We ran r2SCAN+rVV10 on PtP2S6 (R3) and found that its E_hull is 8 meV atom⁻¹, its cohesive energy (E_coh) is 3.82 eV per atom, its density ρ is 4.01 g/cm³ and its formation energy E_f calculated with spin–orbit coupling (SOC) is -0.297 eV per atom.

We ran r2SCAN meta-GGA on MgHf2Ti (P4/mmm) and found that its N(EF) is 0.94 per eV per atom.

We ran r2SCAN meta-GGA on amorphous Y0.8In0.2O1.5 on 4H-SiC (remark: a learned potential made the glass) and found that its insulator density is 5.25 g/cm³ and its electronic contribution to the insulator's dielectric constant is 3.85.

When ordered Cu3Ta0.5Nb0.5Se4 (F-43m) is calculated with r2SCAN meta-GGA, the average Bader volume of Cu is 15.0 Å3, the average Bader volume of Ta is 14.3 Å3, the average Bader volume of Nb is 14.0 Å3 and the average Bader volume of Se is 30.7 Å3.

We ran r2SCAN meta-GGA on open-framework silicon (Si24) (Cmcm) and found that its Si 3p electron count per atom (filled states) is 2.8 and its VBM-referenced center of mass of the occupied Si 3p partial DOS is -3.38 eV.

When C4H2Cl2N4O3 (P21/c) is calculated with r2SCAN+rVV10, the DOS effective mass md* of the conduction band is 15 mₑ, the 300 K effective density of conduction-band states NC is 1.4e+21 cm⁻³, the energy separation between the two lowest conduction bands is 0.00 eV, the effective mass of holes is 15 mₑ, the m*_DOS,h is 12 mₑ and the valence band effective density of states Nv at 300 K is 1e+21 cm⁻³.

We ran r2SCAN+rVV10 on InGeTe3 (R-3) (calculated at 300 K) and found that its median phonon group velocity (heat-carrying modes, κ_max direction) is 1.5 km/s and its κ-weighted median phonon lifetime for transport along the most conductive direction is 15 ps.

We ran r2SCAN meta-GGA on sodium hexanitroiridate(III) (R-3m) and found that its second-order elastic constant C11 is 60.7 GPa, its second-order elastic constant C12 is 31.4 GPa, its second-order elastic constant C13 is 24.1 GPa, its second-order elastic constant C33 is 61.9 GPa, its second-order elastic constant C44 is 23.9 GPa and its second-order elastic constant C14 is 6.2 GPa.